Calculated properties

We ran LDA on HfRhPtIn (I-4m2) and found that its electronic density of states near the Fermi level (within about 0.2 eV) is 0.293 states/eV per atom and its avg. Fermi velocity vF is 2.811 10⁵ m/s.